Computed values

Formula & Symmetry & Functional & Result \\
\hline
CsLiCoSe$_2$ & I$\bar{4}$m2, no. 119 & r²SCAN+rVV10 & electrons per atom (filled shells, Cs 5p) 6.0; band centre from the valence band top (filled shells, Cs 5p) -8.55 eV; electrons per atom (filled shells, Co 3d) 7.5; band centre from the valence band top (filled shells, Co 3d) -2.47 eV; electrons per atom (filled shells, Se 4p) 5.1; band centre from the valence band top (filled shells, Se 4p) -2.31 eV \\
Sr$_2$Cu$_4$InSn$_3$ & P$\bar{4}$m2, no. 115 & r²SCAN & electrons per atom (filled shells, Sn 5s) 1.6; band centre from the Fermi level (filled shells, Sn 5s) -7.44 eV; electrons per atom (filled shells, Sn 5p) 3.4; band centre from the Fermi level (filled shells, Sn 5p) -2.52 eV \\
Zr$_3$Ti & Imm2, no. 44 & r²SCAN & electrons per atom (filled shells, Zr 4d) 3.1; band centre from the Fermi level (filled shells, Zr 4d) -1.59 eV; electrons per atom (filled shells, Ti 3d) 2.8; band centre from the Fermi level (filled shells, Ti 3d) -1.23 eV \\
Sr$_2$AgF$_6$ & Cmce, no. 64 & r²SCAN & electrons per atom (filled shells, Ag 4d) 9.3; band centre from the valence band top (filled shells, Ag 4d) -2.39 eV; electrons per atom (filled shells, F 2p) 5.7; band centre from the valence band top (filled shells, F 2p) -2.68 eV \\
Y$_2$ZnIn$_3$ & Fmmm, no. 69 & r²SCAN & electrons per atom (filled shells, In 5p) 2.4; band centre from the Fermi level (filled shells, In 5p) -2.75 eV \\
FrTl$_2$NbS$_4$ & I$\bar{4}$2m, no. 121 & r²SCAN+rVV10 & electrons per atom (filled shells, Tl 6s) 1.9; band centre from the valence band top (filled shells, Tl 6s) -3.72 eV; electrons per atom (filled shells, Tl 6p) 0.9; electrons per atom (filled shells, Nb 4d) 3.8; electrons per atom (filled shells, S 3p) 4.6; band centre from the valence band top (filled shells, S 3p) -1.45 eV \\
Rb$_3$Pr$_2$NdO$_6$ & C2/m, no. 12 & r²SCAN & electrons per atom (filled shells, O 2p) 5.0; band centre from the valence band top (filled shells, O 2p) -0.84 eV \\
C$_{28}$H$_{24}$Cu$_2$N$_6$O$_{12}$ & P$\bar{1}$, no. 2 & r²SCAN+rVV10 & electrons per atom (filled shells, C 2p) 2.7; band centre from the valence band top (filled shells, C 2p) -5.25 eV; electrons per atom (filled shells, O 2p) 4.7; band centre from the valence band top (filled shells, O 2p) -3.67 eV \\
Zr$_8$C$_3$N$_4$ & C2/m, no. 12 & r²SCAN & electrons per atom (filled shells, Zr 4d) 2.6; band centre from the Fermi level (filled shells, Zr 4d) -3.57 eV; electrons per atom (filled shells, C 2p) 3.3; band centre from the Fermi level (filled shells, C 2p) -3.40 eV; electrons per atom (filled shells, N 2p) 4.1; band centre from the Fermi level (filled shells, N 2p) -5.01 eV \\
Cu2PdO4 & C2/m & r²SCAN+U & electrons per atom (filled shells, Cu 3d) 9.2; band centre from the valence band top (filled shells, Cu 3d) -4.17 eV; electrons per atom (filled shells, Pd 4d) 7.9; band centre from the valence band top (filled shells, Pd 4d) -4.46 eV; electrons per atom (filled shells, O 2p) 5.0; band centre from the valence band top (filled shells, O 2p) -4.08 eV \\
Sc$_2$WSi$_2$ & P4/mbm, no. 127 & r²SCAN & electrons per atom (filled shells, Sc 3d) 1.9; band centre from the Fermi level (filled shells, Sc 3d) -1.89 eV; electrons per atom (filled shells, W 5d) 5.2; band centre from the Fermi level (filled shells, W 5d) -1.54 eV; electrons per atom (filled shells, Si 3p) 3.1; band centre from the Fermi level (filled shells, Si 3p) -2.91 eV \\
LiThAsO & P4/nmm & r²SCAN & electrons per atom (filled shells, As 4p) 4.2; band centre from the valence band top (filled shells, As 4p) -1.80 eV; electrons per atom (filled shells, O 2p) 4.6; band centre from the valence band top (filled shells, O 2p) -5.17 eV \\
La$_2$CuZn & Fm$\bar{3}$m, no. 225 & r²SCAN & electrons per atom (filled shells, Zn 3d) 9.9; band centre from the Fermi level (filled shells, Zn 3d) -7.26 eV \\
URu6P4 & P-6m2 & r²SCAN & electrons per atom (filled shells, P 3p) 3.3; band centre from the Fermi level (filled shells, P 3p) -5.29 eV \\
Ba3ZnIn4 & Pmmn & r²SCAN & electrons per atom (filled shells, In 5p) 2.7; band centre from the Fermi level (filled shells, In 5p) -1.80 eV \\
Sc$_4$TiSb$_5$ & I4/mmm, no. 139 & r²SCAN & electrons per atom (filled shells, Sb 5p) 4.0; band centre from the Fermi level (filled shells, Sb 5p) -2.75 eV \\
Mn$_2$FeAs$_2$ & Ibam, no. 72 & r²SCAN & electrons per atom (filled shells, As 4p) 4.2; band centre from the Fermi level (filled shells, As 4p) -3.69 eV \\
Nb$_2$Pd$_8$As & Immm, no. 71 & r²SCAN & electrons per atom (filled shells, Nb 4d) 4.0; band centre from the Fermi level (filled shells, Nb 4d) -3.16 eV; electrons per atom (filled shells, Pd 4d) 9.2; band centre from the Fermi level (filled shells, Pd 4d) -3.71 eV; electrons per atom (filled shells, As 4s) 1.5; band centre from the Fermi level (filled shells, As 4s) -12.85 eV \\
MgMn$_4$S$_8$ & R$\bar{3}$m, no. 166 & r²SCAN & electrons per atom (filled shells, Mn 3d) 5.2; band centre from the Fermi level (filled shells, Mn 3d) -3.69 eV; electrons per atom (filled shells, S 3p) 4.8; band centre from the Fermi level (filled shells, S 3p) -3.46 eV \\
KHgICl$_2$ & P2$_1$/m, no. 11 & r²SCAN+rVV10 & electrons per atom (filled shells, K 3p) 6.0; band centre from the valence band top (filled shells, K 3p) -11.98 eV; electrons per atom (filled shells, Hg 5d) 10; band centre from the valence band top (filled shells, Hg 5d) -5.46 eV; electrons per atom (filled shells, I 5p) 5.4; band centre from the valence band top (filled shells, I 5p) -0.74 eV \\
YFeCuSi$_2$ & I$\bar{4}$m2, no. 119 & r²SCAN & electrons per atom (filled shells, Si 3p) 3.2; band centre from the Fermi level (filled shells, Si 3p) -3.58 eV \\
Fr$_3$Pb$_2$F$_7$ & I4/mmm, no. 139 & r²SCAN & electrons per atom (filled shells, Pb 6s) 1.9; band centre from the valence band top (filled shells, Pb 6s) -5.59 eV; electrons per atom (filled shells, Pb 6p) 0.7; band centre from the valence band top (filled shells, Pb 6p) -4.59 eV; electrons per atom (filled shells, F 2p) 5.7; band centre from the valence band top (filled shells, F 2p) -3.52 eV \\
Ru$_6$Al$_5$As & Immm, no. 71 & r²SCAN & electrons per atom (filled shells, Ru 4d) 7.6; band centre from the Fermi level (filled shells, Ru 4d) -2.26 eV; electrons per atom (filled shells, Al 3p) 2.0; band centre from the Fermi level (filled shells, Al 3p) -3.90 eV; electrons per atom (filled shells, As 4s) 1.4; band centre from the Fermi level (filled shells, As 4s) -12.83 eV \\
ZnBeTe$_2$ & Pna2$_1$, no. 33 & r²SCAN+rVV10 & electrons per atom (filled shells, Zn 3d) 10; band centre from the valence band top (filled shells, Zn 3d) -7.00 eV; electrons per atom (filled shells, Te 5s) 1.6; band centre from the valence band top (filled shells, Te 5s) -11.30 eV; electrons per atom (filled shells, Te 5p) 4.6; band centre from the valence band top (filled shells, Te 5p) -2.70 eV \\
Ca$_2$PdZn$_{16}$ & R3m, no. 160 & r²SCAN & electrons per atom (filled shells, Pd 4d) 9.6; band centre from the Fermi level (filled shells, Pd 4d) -3.19 eV; electrons per atom (filled shells, Zn 3d) 10; band centre from the Fermi level (filled shells, Zn 3d) -7.73 eV \\
YHfCu & I4/mmm & r²SCAN & electrons per atom (filled shells, Y 4d) 2.1; band centre from the Fermi level (filled shells, Y 4d) -1.46 eV; electrons per atom (filled shells, Hf 5d) 3.2; band centre from the Fermi level (filled shells, Hf 5d) -1.70 eV; electrons per atom (filled shells, Cu 3d) 9.6; band centre from the Fermi level (filled shells, Cu 3d) -3.53 eV \\
Rb$_6$AuI$_2$Cl$_3$ & C2/m, no. 12 & r²SCAN+rVV10 & electrons per atom (filled shells, Cl 3p) 5.8; band centre from the valence band top (filled shells, Cl 3p) -1.97 eV \\
La$_3$YBi$_3$ & P2$_1$3, no. 198 & r²SCAN+rVV10 & electrons per atom (filled shells, La 5d) 2.2; band centre from the Fermi level (filled shells, La 5d) -2.14 eV; electrons per atom (filled shells, La 4f) 0.1; band centre from the Fermi level (filled shells, La 4f) -1.69 eV; electrons per atom (filled shells, Y 4d) 1.9; band centre from the Fermi level (filled shells, Y 4d) -1.98 eV \\
CaAuSi & Imm2 & r²SCAN & electrons per atom (filled shells, Au 5d) 9.7; band centre from the Fermi level (filled shells, Au 5d) -5.48 eV; electrons per atom (filled shells, Si 3p) 3.5; band centre from the Fermi level (filled shells, Si 3p) -3.41 eV \\
CsRbAg2HfTe4 & P2 & r²SCAN+rVV10 & electrons per atom (filled shells, Cs 5p) 6.0; band centre from the valence band top (filled shells, Cs 5p) -8.64 eV; electrons per atom (filled shells, Rb 4p) 6.0; band centre from the valence band top (filled shells, Rb 4p) -11.57 eV; electrons per atom (filled shells, Ag 4d) 9.9; band centre from the valence band top (filled shells, Ag 4d) -3.98 eV \\
HfZrAg$_3$ & P4/nmm, no. 129 & r²SCAN & electrons per atom (filled shells, Hf 5d) 3.1; band centre from the Fermi level (filled shells, Hf 5d) -1.81 eV; electrons per atom (filled shells, Zr 4d) 3.2; band centre from the Fermi level (filled shells, Zr 4d) -2.14 eV; electrons per atom (filled shells, Ag 4d) 9.7; band centre from the Fermi level (filled shells, Ag 4d) -5.50 eV \\
Nb$_2$IrS$_6$ & C2/m, no. 12 & r²SCAN+rVV10 & electrons per atom (filled shells, Ir 5d) 7.5; band centre from the Fermi level (filled shells, Ir 5d) -4.48 eV; electrons per atom (filled shells, Nb 4d) 3.9; electrons per atom (filled shells, S 3p) 4.4; band centre from the Fermi level (filled shells, S 3p) -4.13 eV \\